{"compound": "cubic Hg3MgS4", "space_group": "P-43m", "system": "antisite sulfur on the mercury sublattice", "method": "HSE", "transition level ε(+4/+3) measured from the VBM [eV]": 0.09, "transition level ε(+4/+3) measured down from the CBM [eV]": 1.28, "transition level ε(+3/+2) measured from the VBM [eV]": 0.29, "transition level ε(+3/+2) measured down from the CBM [eV]": 1.08, "transition level ε(+2/+1) measured from the VBM [eV]": 0.36, "transition level ε(+2/+1) measured down from the CBM [eV]": 1.01}
{"compound": "Y2Ti2Si3", "space_group": "C2/c", "method": "r²SCAN", "largest local moment [Bohr magnetons]": 0.90, "magnetisation μ0M [T]": 0.16, "abs(P(EF)) [%]": 5, "energy by which FM order is favored over the best competing order [meV per magnetic atom]": 4}
{"compound": "tetragonal Al17Au3La5", "space_group": "I4mm", "method": "r²SCAN", "formation energy [eV/atom]": -0.59}
{"compound": "orthorhombic Pd2Ca3Sb2", "space_group": "Pbcm", "method": "r²SCAN", "plasma frequency [eV]": 0.87, "rms Fermi velocity ⟨v_F²⟩^(1/2) [×10⁵ m/s]": 2.00, "product of resistivity and mean free path [×10⁻¹⁶ Ω m²]": 140, "ωp,min [eV]": 0.72, "plasma frequency along the direction where it is highest [eV]": 1.04, "ρλ product along the best axis [×10⁻¹⁶ Ω m²]": 106}
{"compound": "triclinic C14H16CuF6N8O6S2", "space_group": "P-1", "method": "r2SCAN+rVV10", "electron density-of-states effective mass [m_0]": 15, "effective density of states in the conduction band at room temperature [cm^-3]": 1.5e+21, "energy difference from the first conduction band to the next with the same spin [eV]": 2.55, "energy separation to the opposite-spin conduction band minimum [eV]": 2.51, "density-of-states mass md* for holes [m_0]": 9.6, "effective valence band density of states (300 K) [cm^-3]": 7.5e+20}
{"compound": "Ca5YbO6", "space_group": "C2/m", "method": "HSE", "calculated electronic band gap [eV]": 1.42}
{"compound": "rhombohedral RuBaF6", "space_group": "R-3m", "method": "HSE", "calculated smallest direct band-gap energy Eg,dir [eV]": 2.55}
{"compound": "orthorhombic Bi2AuPd8", "space_group": "Imm2", "method": "r²SCAN", "mean Bader charge on palladium atoms [e]": -0.14, "mean Bader charge on gold atoms [e]": -0.21, "mean Bader charge on bismuth atoms [e]": 0.66}
{"compound": "rhombohedral InZn3Rh4", "space_group": "R-3m", "method": "r²SCAN", "DOS at the Fermi level [per eV per atom]": 0.39}
{"compound": "trigonal Cu2ScBaGe2", "space_group": "P-3m1", "method": "HSE", "DOS within ~0.2 eV of EF [states/eV per atom]": 0.308}
{"compound": "half-Heusler ZnLiAs", "space_group": "F-43m", "system": "+1% uniaxial strain along [110]", "method": "r²SCAN", "total energy per atom referenced to zero strain [meV per atom]": 0.611, "uniaxial normal stress (compression negative) [GPa]": 1.195}
{"compound": "CaScNi2As2", "space_group": "P63/mmc", "method": "r²SCAN", "reflectance at 450 nm [%]": 44, "reflectance at 550 nm [%]": 41, "reflectance at 633 nm [%]": 40, "reflectance at 650 nm [%]": 40}